Simulation summary

r²SCAN gives tetragonal IrPdY2 (P4/mmm) a unit cell volume of 82.80 Å³ and a number of atoms in the cell of 4.